{"formula": "ordered RbI0.8Br0.2", "sg": "Immm", "xc": "r2SCAN+rVV10", "energy above hull [meV/atom]": 5, "cohesive energy [eV/atom]": 2.90, "density [g/cm³]": 3.59, "formation energy with spin-orbit coupling [eV/atom]": -1.748}
{"formula": "C8H18ClLiN2O4", "sg": "Fdd2", "xc": "r2SCAN+rVV10", "energy above hull [meV/atom]": 123, "cohesive energy [eV/atom]": 4.27, "density [g/cm³]": 1.33}
{"formula": "Ca2GeBr6", "sg": "P-31m", "xc": "r2SCAN+rVV10", "energy above hull [meV/atom]": 6, "cohesive energy [eV/atom]": 3.65, "density [g/cm³]": 3.74}
{"formula": "NaPuWO8S", "sg": "I-4", "xc": "r2SCAN meta-GGA", "energy above hull [meV/atom]": 17, "cohesive energy [eV/atom]": 5.55, "density [g/cm³]": 6.59, "formation energy with spin-orbit coupling [eV/atom]": -2.365}
{"formula": "Tl2LiCsSe2", "sg": "Pmc2_1", "xc": "r2SCAN+rVV10", "energy above hull [meV/atom]": 56, "cohesive energy [eV/atom]": 2.96, "density [g/cm³]": 6.21, "formation energy with spin-orbit coupling [eV/atom]": -0.845}
{"formula": "NpCs4S4", "sg": "I-42m", "xc": "r2SCAN+rVV10", "energy above hull [meV/atom]": 72, "cohesive energy [eV/atom]": 3.75, "density [g/cm³]": 4.20, "formation energy with spin-orbit coupling [eV/atom]": -1.497}
{"formula": "BiEr2Na3S6", "sg": "C2/m", "xc": "r2SCAN meta-GGA", "remark": "4f levels left out", "energy above hull [meV/atom]": 0.0, "density [g/cm³]": 4.90, "formation energy with spin-orbit coupling [eV/atom]": -1.699}
{"formula": "PbRa2SbO6", "sg": "Fm-3m", "xc": "r2SCAN meta-GGA", "remark": "One compound that might be among its lowest competing phases, Ra32Pb25Sb7O96 (structure by analogy, space group Cmmm, with 160 atoms in its primitive cell), went uncalculated, so the energy above the hull may be too low", "energy above hull [meV/atom]": 0.0}
{"formula": "UPt3Cs2Se6", "sg": "Fmmm", "xc": "r2SCAN+rVV10", "energy above hull [meV/atom]": 0.0, "cohesive energy [eV/atom]": 4.55, "density [g/cm³]": 7.53, "formation energy with spin-orbit coupling [eV/atom]": -1.021}
{"formula": "ScTlFr2Br6", "sg": "Fm-3m", "xc": "r2SCAN+rVV10", "energy above hull [meV/atom]": 22, "density [g/cm³]": 5.12, "formation energy with spin-orbit coupling [eV/atom]": -1.789}
{"formula": "C6H10O5", "sg": "C2", "xc": "r2SCAN+rVV10", "energy above hull [meV/atom]": 200, "cohesive energy [eV/atom]": 4.56, "density [g/cm³]": 1.63}
{"formula": "PdK2BrF3", "sg": "Amm2", "xc": "r2SCAN meta-GGA", "energy above hull [meV/atom]": 5, "cohesive energy [eV/atom]": 3.52, "density [g/cm³]": 3.79}
{"formula": "RbAg2VO4", "sg": "I-42m", "xc": "r2SCAN meta-GGA", "energy above hull [meV/atom]": 17, "cohesive energy [eV/atom]": 4.45, "density [g/cm³]": 5.46}
{"formula": "Na4Fe2P3O12", "sg": "R-3c", "xc": "r2SCAN+U", "energy above hull [meV/atom]": 14, "density [g/cm³]": 3.32}
{"formula": "NpLi2Cs2Te4", "sg": "C2/m", "xc": "r2SCAN+rVV10", "energy above hull [meV/atom]": 0.0, "cohesive energy [eV/atom]": 3.48, "density [g/cm³]": 5.37, "formation energy with spin-orbit coupling [eV/atom]": -1.280}
{"formula": "CsAgOsCl6", "sg": "C2", "xc": "r2SCAN+rVV10", "energy above hull [meV/atom]": 81, "cohesive energy [eV/atom]": 3.31, "density [g/cm³]": 3.77, "formation energy with spin-orbit coupling [eV/atom]": -1.045}